DFT results

We ran r²SCAN on TaPtCuZn (F4̄3m, no. 216) and found that its mean Bader charge on tantalum atoms is 1.47 e, its mean Bader charge on platinum atoms is -1.56 e, its mean Bader charge on copper atoms is -0.23 e and its mean Bader charge on zinc atoms is 0.31 e.